Within PBEsol, a (112̄0)-oriented surface of Fe₆Co in R3̄ (t_film = 10.5 Å) is found to have a workfunction of 4.45 eV. Within r2SCAN, CmMoO₄Cl in Pc is found to have a total moment μ_tot of 0.00 μB per formula unit. Within r2SCAN+rVV10, Ag₂HgGeTeS₃ in Cm is found to have an electron effective mass me* along the b direction of 0.11 mₑ, a conduction-band effective mass at 4° from the c axis of 0.13 mₑ and a conduction-band effective mass 4° off the bc-plane normal of 0.14 mₑ. TiSnS3 in Pnma was studied in r2SCAN+rVV10, where its convex hull distance ΔE_hull equals 0.0 meV/atom, its energy of cohesion equals 4.64 eV atom⁻¹, its crystallographic density Dx equals 4.06 g cm⁻³ and its energy of formation including the spin-orbit interaction equals -1.114 eV atom⁻¹. A (1 0 3)-oriented surface of LiGaPo₂ in I4̄2d was studied in r2SCAN+rVV10, where its surface energy γ equals 0.46 J/m². Within r2SCAN + SOC, hole transport in IrF₃ in R3̄c (remark: The undoped crystal's own electrons and holes change the coefficient by 10 μV/K or more up to 10¹⁸ per cm³ at 900 K, and the second set's often at heavier doping and lower temperature too. Those values hang on the gap, and on giving electrons and holes the same relaxation time. r2SCAN usually makes a gap too narrow. HSE06 gives these bands a gap of 3.11 eV) is found to have a (PF/τ)_max (300 K) of 8.1 ×10¹⁰ W/(m K² s), a (PF/τ)_max (600 K) of 14 ×10¹⁰ W/(m K² s) and a (PF/τ)_max (900 K) of 13 ×10¹⁰ W/(m K² s). Within r2SCAN, TeS₂ in C2 (remark: signs depend on the cell's orientation) is found to have a NLO coefficient d22 of 201 pm/V, a NLO coefficient d16 of -75.3 pm/V, a NLO coefficient d23 of 67.5 pm/V and a NLO coefficient d14 of -20.6 pm/V. Within r2SCAN, Cs₃Ca₂F₇ in I4/mmm is found to have a G of 20.0 GPa, a tensile modulus of 51.9 GPa, a Poisson's ratio σ of 0.30, a crystallographic density Dx of 4.19 g cm⁻³, a bulk modulus of 42.9 GPa and an elastic anisotropy index Aᵁ of 0.95. YMnGa4 in Cmcm was studied in r2SCAN, where its max. atomic-sphere spin moment ms equals 3.34 Bohr magnetons. A (1 0 1)-oriented surface of CaNi₂Si₂ in I4/mmm (half a plane of Ca termination above Ni) was studied in r2SCAN, where its workfunction equals 2.72 eV. GaNbF₆ in P312 was studied in r2SCAN, where its convex hull distance ΔE_hull equals 75 meV/atom, its energy of cohesion equals 4.75 eV atom⁻¹ and its crystallographic density Dx equals 3.25 g cm⁻³. Within vdW-DF3-opt1, KMgPCl₆ in P312 (biaxially strained by +3.6% in the (101̄0) plane) is found to have a volume per atom of 27.2 Å3/atom. Within r2SCAN+rVV10, the TiAl₃(001)/PbI₂(0001) [4H polytype] interface (remark: this method failed a lab check: work of separation) is found to have a work of separation of 0.61 J/m². Within r2SCAN + SOC, CuMo₂SbO₈ in C2/c (remark: The undoped crystal's own electrons and holes change the coefficient by 10 μV/K or more up to 10¹⁹ per cm³ at 600 K and up to 10²⁰ at 900 K, and the second set's often at heavier doping and lower temperature too. Those values, of which some even have their sign reversed, hang on the gap, and on giving electrons and holes the same relaxation time. r2SCAN usually makes a gap too narrow. HSE06 gives these bands a gap of 1.51 eV; The holes are so heavy that they may hop rather than move in bands, which the calculation assumes) is found to have a relaxation-time-normalized electrical conductivity of the undoped crystal along its most conductive axis at 600 K of 0.021 ×10¹⁸ per Ω m s, a relaxation-time-normalized electrical conductivity of the undoped crystal along its most conductive axis at 900 K of 0.29 ×10¹⁸ per Ω m s, an undoped conductivity-to-relaxation-time ratio in the second most conductive principal direction at 600 K of 0.0091 ×10¹⁸ per Ω m s and an undoped conductivity-to-relaxation-time ratio in the second most conductive principal direction at 900 K of 0.13 ×10¹⁸ per Ω m s. Within r2SCAN with HSE06 band edges, an In vacancy defect in BaLa₂In₂O₇ in P4₂/mnm is found to have a (3+/2+) CTL above the VBM of 0.46 eV, a (3+/2+) CTL below the CBM of 3.62 eV, a (2+/1+) CTL above the VBM of 0.62 eV, a (2+/1+) CTL below the CBM of 3.46 eV, a (1+/0) CTL above the VBM of 1.05 eV and a (1+/0) CTL below the CBM of 3.03 eV. Within PBEsol, a neutral Sr vacancy defect in Sr₃GeO₅ in P4̄3m (36-atom supercell) is found to have a total spin moment ms of the cell of 2 Bohr magnetons and a maximum local spin moment of 0.597 Bohr magnetons.